First-principles data

Within DFT-PBEsol, orthorhombic IrRu5Nb2 (Amm2) is found to have a DOS near E_F (about ±0.2 eV) of 1.294 states/eV per atom, a modulus of rigidity (Hill average) of 128.1 GPa, an isotropic Young's modulus in the Voigt–Reuss–Hill (VRH) scheme of 336.8 GPa, a Poisson's ratio (Hill) of 0.314, a polycrystalline P-wave velocity of 6.081 km s⁻¹ and a S-wave velocity of the polycrystalline material of 3.167 km s⁻¹.
Within DFT (r2SCAN), monoclinic TaHfTiGe6 (P2) is found to have a DOS near E_F (about ±0.2 eV) of 0.286 states/eV per atom.
A (100) slab of tetragonal Pt3Co (I4/mmm) (7.6 Å film) was studied in DFT-PBEsol, where its DOS near E_F (about ±0.2 eV) equals 1.524 states/eV per atom, its spin polarization ratio near the Fermi energy equals -40.60 % and its maximum site-projected spin moment equals 2.055 μ_B.
Within DFT (r2SCAN), PdSiTe (F-43m) is found to have a DOS near E_F (about ±0.2 eV) of 0.177 states/eV per atom, an average electron speed at the Fermi level of 4.628 10⁵ m/s, a direction-averaged Drude plasma frequency of 1.864 eV and a (ρλ)_avg over directions of 72.59 10⁻¹⁶ Ω m².